Simulation summary

According to DD-r²SCANH, KAlSe2 (I4/mcm) has a computed direct band gap of 4.803 eV.